First-principles data

r2SCAN predicts that Nb4ZnC2As (space group No. 187) has a mean Bader charge (Nb) of 1.38 e, a mean Bader charge (Zn) of -0.66 e, a mean Bader charge (C) of -1.88 e and a mean Bader charge (As) of -1.11 e.

r2SCAN gives LaCoGa4 (space group No. 51) a mean Bader charge (La) of 1.37 e, a mean Bader charge (Co) of -0.64 e and a mean Bader charge (Ga) of -0.18 e.

r2SCAN+U gives Ca5Cr3O12 (space group No. 62) a mean Bader charge (Ca) of 1.62 e, a mean Bader charge (Cr) of 2.02 e and a mean Bader charge (O) of -1.18 e.

r2SCAN predicts that MgAu7Al2 (space group No. 139) has a mean Bader charge (Mg) of 1.65 e, a mean Bader charge (Au) of -0.83 e and a mean Bader charge (Al) of 2.08 e.

r2SCAN gives CaSc2GaO (space group P4/mmm) a mean Bader charge (Ca) of 1.25 e, a mean Bader charge (Sc) of 1.35 e, a mean Bader charge (Ga) of -2.38 e and a mean Bader charge (O) of -1.58 e.

r2SCAN+rVV10 predicts that Li3CeTh2Te6 (space group C2/m) has a mean Bader charge (Li) of 0.90 e, a mean Bader charge (Ce) of 1.55 e, a mean Bader charge (Th) of 1.87 e and a mean Bader charge (Te) of -1.34 e.

r2SCAN predicts that Ba2MgTaO6 (space group No. 225) has a mean Bader charge (Ba) of 1.59 e, a mean Bader charge (Mg) of 1.76 e, a mean Bader charge (Ta) of 2.96 e and a mean Bader charge (O) of -1.32 e.

r2SCAN+rVV10 gives AuAlTe (space group No. 12) a mean Bader charge (Au) of -1.49 e, a mean Bader charge (Al) of 2.05 e and a mean Bader charge (Te) of -0.57 e.

r2SCAN gives MnMo6Se8 Chevrel phase a mean Bader charge (Mn) of 1.19 e, a mean Bader charge (Mo) of 0.84 e and a mean Bader charge (Se) of -0.78 e.

r2SCAN predicts that Ni2W(CN)8 (space group I4/mcm) has a mean Bader charge (Ni) of 1.16 e, a mean Bader charge (W) of 2.11 e, a mean Bader charge (C) of 0.84 e and a mean Bader charge (N) of -1.39 e.

r2SCAN+rVV10 gives C12H22N4O10 (space group No. 2) a mean Bader charge (C) of 0.79 e, a mean Bader charge (H) of 0.39 e, a mean Bader charge (O) of -1.26 e and a mean Bader charge (N) of -1.37 e.

r2SCAN+rVV10 gives C8H12O6P2 (space group No. 14) a mean Bader charge (C) of -0.20 e, a mean Bader charge (H) of 0.27 e, a mean Bader charge (P) of 3.64 e and a mean Bader charge (O) of -1.49 e.

r2SCAN gives ordered Ba0.5Ca0.5Ag2 (space group No. 191) a mean Bader charge (Ba) of 1.28 e, a mean Bader charge (Ca) of 1.38 e and a mean Bader charge (Ag) of -0.67 e.

r2SCAN predicts that SrGa3Ge (space group No. 107) has a mean Bader charge (Sr) of 1.41 e, a mean Bader charge (Ga) of -0.22 e and a mean Bader charge (Ge) of -0.76 e.

r2SCAN+U predicts that LiCuCoF6 (space group No. 102) has a mean Bader charge (Li) of 0.92 e, a mean Bader charge (Cu) of 1.48 e, a mean Bader charge (Co) of 2.00 e and a mean Bader charge (F) of -0.73 e.

r2SCAN gives ZrTi2Fe4As4 (space group No. 6) a mean Bader charge (Zr) of 1.52 e, a mean Bader charge (Ti) of 1.36 e, a mean Bader charge (Fe) of 0.16 e and a mean Bader charge (As) of -1.22 e.

r2SCAN predicts that RhPdIn2 (space group No. 123) has a mean Bader charge (Rh) of -0.71 e, a mean Bader charge (Pd) of -0.60 e and a mean Bader charge (In) of 0.65 e.

r2SCAN+rVV10 gives Ba3PdAs2 (space group Pnma) a mean Bader charge (Ba) of 1.22 e, a mean Bader charge (Pd) of -0.64 e and a mean Bader charge (As) of -1.51 e.

r2SCAN gives La2FeIn8 (space group No. 123) a mean Bader charge (La) of 1.23 e, a mean Bader charge (Fe) of -0.08 e and a mean Bader charge (In) of -0.30 e.

r2SCAN predicts that Mg2FeCo3 (space group R-3m) has a mean Bader charge (Mg) of 1.58 e, a mean Bader charge (Fe) of -0.51 e and a mean Bader charge (Co) of -0.88 e.

r2SCAN predicts that TiWCr4 (space group No. 216) has a mean Bader charge (Ti) of 1.39 e, a mean Bader charge (W) of -0.47 e and a mean Bader charge (Cr) of -0.23 e.

r2SCAN predicts that γ-Ni31Si12 has a mean Bader charge (Ni) of -0.20 e and a mean Bader charge (Si) of 0.51 e.

r2SCAN+U gives Ba2MgFe2B2P4O18 (space group No. 1) a mean Bader charge (Ba) of 1.69 e, a mean Bader charge (Mg) of 1.78 e, a mean Bader charge (Fe) of 1.50 e, a mean Bader charge (B) of 2.45 e, a mean Bader charge (P) of 3.88 e and a mean Bader charge (O) of -1.59 e.

r2SCAN+rVV10 predicts that NaZnSbSe3 (space group No. 11) has a mean Bader charge (Na) of 0.87 e, a mean Bader charge (Zn) of 0.76 e, a mean Bader charge (Sb) of 1.06 e and a mean Bader charge (Se) of -0.90 e.

r2SCAN predicts that LaZnGa2Al (space group No. 119) has a mean Bader charge (La) of 1.42 e, a mean Bader charge (Zn) of -0.21 e, a mean Bader charge (Ga) of -1.15 e and a mean Bader charge (Al) of 1.10 e.

r2SCAN predicts that TlY3O6 (space group No. 148) has a mean Bader charge (Tl) of 1.57 e, a mean Bader charge (Y) of 2.23 e and a mean Bader charge (O) of -1.38 e.

r2SCAN+rVV10 gives Ba3BiO (space group No. 221) a mean Bader charge (Ba) of 1.14 e, a mean Bader charge (Bi) of -1.92 e and a mean Bader charge (O) of -1.50 e.

r2SCAN predicts that YPt2In3 (space group No. 191) has a mean Bader charge (Y) of 1.76 e, a mean Bader charge (Pt) of -1.23 e and a mean Bader charge (In) of 0.23 e.

r2SCAN gives Mg6CrN5 (space group P63/mcm) a mean Bader charge (Mg) of 1.68 e, a mean Bader charge (Cr) of 0.81 e and a mean Bader charge (N) of -2.18 e.

r2SCAN gives MnFe2 (space group No. 63) a mean Bader charge (Mn) of 0.23 e and a mean Bader charge (Fe) of -0.12 e.

r2SCAN+U predicts that FeSnF6 (space group No. 2) has a mean Bader charge (Fe) of 1.66 e, a mean Bader charge (Sn) of 2.86 e and a mean Bader charge (F) of -0.75 e.

r2SCAN gives Y2Zr5Ir3 (space group Cmc21) a mean Bader charge (Y) of 1.45 e, a mean Bader charge (Zr) of 1.19 e and a mean Bader charge (Ir) of -2.95 e.